Calculated properties

[DFT (r2SCAN)] TaRu₂ [P6̄m2]: DOS near EF (about ±0.2 eV) = 0.987 states/eV per atom, directionally averaged bare plasma frequency = 5.700 eV, ab-plane unscreened plasma frequency = 6.551 eV, unscreened plasma frequency along c = 3.409 eV, mean ρ0 × λ over crystal directions = 8.062 10⁻¹⁶ Ω m², product of resistivity and electron mean free path in the ab plane = 6.239 10⁻¹⁶ Ω m²
[DFT (r2SCAN)] NbNiB2 [Pnma]: relative volume increase due to zero-point motion = 0.72 % of volume, average atomic volume at room temperature = 9.65 Å³/atom, density at room temperature = 7.45 g/cc, bulk modulus K0 in the static approximation = 284 GPa, incompressibility at 0 K = 277 GPa, incompressibility at room temperature = 274 GPa
[HSE06 + spin-orbit coupling] Bi₂ZnZrO₆ [R3], holes: Seebeck coefficient α for a doping density of 1e+18/cm³ at room temperature = 775 μV/K, Seebeck coefficient α for a doping density of 1e+19/cm³ at room temperature = 577 μV/K, Seebeck coefficient α for a doping density of 1e+20/cm³ at room temperature = 379 μV/K, Seebeck coefficient α for a doping density of 1e+21/cm³ at room temperature = 186 μV/K
[r2SCAN+U] chromium vanadate (CrVO₄) [C2/m]: B/G = 2.16, compressional wave velocity = 7.97 km s⁻¹, transverse speed of sound = 4.26 km s⁻¹, Debye sound velocity vD = 4.76 km s⁻¹, Debye temperature θD = 631 K, minimum lattice thermal conductivity κ_min = 1.8 W m-1 K-1
[DFT (r2SCAN)] LaScP [I4/mmm] (remark: metallic, and in good metals electrons carry most of the heat): B/G = 1.86, compressional wave velocity = 4.94 km s⁻¹, transverse speed of sound = 2.76 km s⁻¹, Debye sound velocity vD = 3.08 km s⁻¹, Debye temperature θD = 319 K, minimum lattice thermal conductivity κ_min = 0.70 W m-1 K-1
[DFT (PBEsol)] InSb₂AlP₃As [Amm2]: E_f = 0.10 eV atom⁻¹
[DFT (r2SCAN)] Y₂Co₂Sn [C2/c]: magnetic moment = 0.00 μB/atom
[HSE06 + spin-orbit coupling] Ag2HgSiTe4 [I-42m], holes: max. power factor/τ (T = 300 K) = 7.1 ×10¹⁰ W/(m K² s), max. power factor/τ (T = 600 K) = 23 ×10¹⁰ W/(m K² s), max. power factor/τ (T = 900 K) = 40 ×10¹⁰ W/(m K² s)
[HSE06 + spin-orbit coupling] M'-YTaO4 [P2/c], holes: Seebeck coefficient α for a doping density of 1e+18/cm³ at 600 K = 721 μV/K, Seebeck coefficient α for a doping density of 1e+19/cm³ at 600 K = 523 μV/K, Seebeck coefficient α for a doping density of 1e+20/cm³ at 600 K = 329 μV/K, Seebeck coefficient α for a doping density of 1e+21/cm³ at 600 K = 163 μV/K
[r2SCAN+rVV10] CH6Cl3HgN [P32]: N 2p PDOS per atom integrated over occupied states = 4.1, nitrogen 2p band centre (filled states only, valence band top at zero) = -7.33 eV, H 1s PDOS per atom integrated over occupied states = 0.6, hydrogen 1s band centre (filled states only, valence band top at zero) = -6.15 eV, Hg 5d PDOS per atom integrated over occupied states = 9.9, mercury 5d band centre (filled states only, valence band top at zero) = -5.30 eV
[DFT (r2SCAN)] MnRu3 [Imm2], 99Ru Mössbauer spectrum: mean isomer shift δ with respect to metallic ruthenium = 0.04 mm/s
[DFT (r2SCAN)] Na₂CrIr₂S₆ [C2/m]: Cr 3d partial density of states at the Fermi level per eV per Cr atom = 0.13, Ir 5d partial density of states at the Fermi level per eV per Ir atom = 1.19, S 3p partial density of states at the Fermi level per eV per S atom = 0.39
[r2SCAN+U+rVV10] Al₂VCl₈ [C2/c]: Weiss temperature = -2.1 K
[r2SCAN+U] CuNiP₂O₇ [C2]: F_vib(50 K) = 90 meV per atom, F_vib(100 K) = 89 meV per atom, F_vib(200 K) = 80 meV per atom, F_vib(298 K) = 66 meV per atom, F_vib(1000 K) = -162 meV per atom
[r2SCAN+rVV10] Au(001) on Li-ended LiAlO2(101) (γ-LiAlO2 structure) (remark: this method failed a lab check: a work of adhesion's change between two substrates): work of separation = 0.66 J/m^2, min(W_sep, 2γ_metal) = 0.66 J/m^2, equilibrium wetting angle θeq = 122 deg
[r2SCAN+rVV10] C₁₄H₂₄Cl₂N₄O₁₀ [P1̄]: EFG tensor eigenvalue Vzz for Cl = 0.55 ×10²¹ V/m², asymmetry parameter η of the Cl EFG tensor = 0.66, modulus of the chlorine nuclear quadrupole coupling e²Qq/h = 1.09 MHz, highest Cl NQR frequency = 0.583 MHz